Simulation summary

formula & symmetry & case & functional & mean isomer shift δ with respect to NpAl2 [mm/s] \\
\hline
Np2SrCsO7 & C2/m & 237Np Mössbauer effect & r2SCAN & -44 \\